Computed values

r²SCANh gives AgIn2AsSe2 (I-4m2) a calculated band gap of 0.6 eV.

r²SCAN+U gives LiGe$_2$VO$_6$ (P2$_1$/c) a ⟨V$_{Bader}$⟩(Li) of 3.2 Å³, a ⟨V$_{Bader}$⟩(Ge) of 7.6 Å³, a ⟨V$_{Bader}$⟩(V) of 8.0 Å³ and a ⟨V$_{Bader}$⟩(O) of 14.0 Å³.

r²SCAN+rVV10 predicts that Ba3FeUS6 (R-3c, no. 167) (T = 300 K) has a frequency ω at which the normalized cumulative κ$_L$ of 100 nm grains reaches 50% of 43 1/cm and a frequency ω at which the normalized cumulative κ$_L$ of 100 nm grains reaches 90% of 135 1/cm.

r²SCAN with HSE06 band edges predicts that the Ca vacancy ($\mathrm{V_{Ca}}$) in CaMg$_3$(CO$_3$)$_4$ (R32) (remark: further charges may be stable) has a (-2/-1) CTL above the VBM of 2.49 eV and a (-2/-1) CTL below the CBM of 4.54 eV.

r²SCAN gives Pb$_2$MgReO$_6$ (Fm$\bar{3}$m) a local magnetic moment on Re of 0.48 μB.

r²SCAN+rVV10 predicts that PrSBr (P2$_1$/c) has an effective mass of electrons of 1.00 mₑ.

rev-vdW-DF2 gives PdPbS$_2$Te (C2/m) an atomic volume of 28 Å³ per atom.

r²SCAN+rVV10 gives K$_2$CrSe$_3$ (C2/c) a Curie temperature of 60 K, a magnetic transition temperature (MFA) of 228 K, a Weiss temperature of 228 K, a total magnon bandwidth W$_{mag}$ of 118 meV, a D$_{sw}$ of 65 meV Å² and an A$_{exch}$ of 0.31 pJ/m.

r²SCAN+rVV10 predicts that FrK$_2$Au$_3$Sb$_2$ (R$\bar{3}$m) has an electron DOS mass m$_{de}$ of 0.25 mₑ, a conduction band effective density of states N$_c$ at 300 K of 3.2e+18 per cm³, a spacing of the two lowest CBs of 0.67 eV, an effective mass of a hole (m*$_h$) of 0.42 mₑ, an effective hole mass for density of states calculations of 1.8 mₑ and an effective density of states in the valence band at 300 K of 5.8e+19 per cm³.

r²SCAN+U+rVV10 predicts that MgMn$_3$Cl$_8$ (R$\bar{3}$m) has an electron DOS mass m$_{de}$ of 5.2 mₑ, a conduction band effective density of states N$_c$ at 300 K of 3e+20 per cm³, an energy distance to the next-lowest conduction band with the same spin orientation of 0.01 eV, an effective mass of a hole (m*$_h$) of 4.0 mₑ, an effective hole mass for density of states calculations of 7.8 mₑ and an effective density of states in the valence band at 300 K of 5.4e+20 per cm³.

r²SCAN predicts that the (110) L21 Co$_2$VAl surface (Co$_2$VAl termination above Co$_2$VAl) has a workfunction of 4.8 eV.

r²SCAN predicts that VCoRhZn (F-43m) has an atomic volume of 13 Å³ per atom.

PBEsol predicts that FrKNaSb (P$\bar{3}$m1) has a ΔH$_f$ of -0.4 eV/atom.

r²SCAN+rVV10 with HSE06 band edges gives WSSe monolayer (Se side down) contacted by Co(10$\bar{1}$0) (remark: this method failed a lab check: a barrier's change between two contacts, against spectra) a Schottky barrier to the conduction band of 0.850 eV and a Schottky barrier to the valence band of 1.08 eV.

r²SCAN gives Y$_3$Pt$_4$Si$_2$ (C2/m) an optical absorption per unit volume of a small spherical particle in water between 400 and 700 nm of 21 μm²/μm³ and an optical absorption per unit volume of a small spherical particle in water between 700 and 1350 nm of 5.4 μm²/μm³.

r²SCAN+rVV10 gives Ge4Se9 (Pca21) an effective hole mass for density of states calculations of 2.5 mₑ, an effective density of states in the valence band at 300 K of 9.8e+19 per cm³ and an energy separation ΔE to the next valence band of 0.00 eV.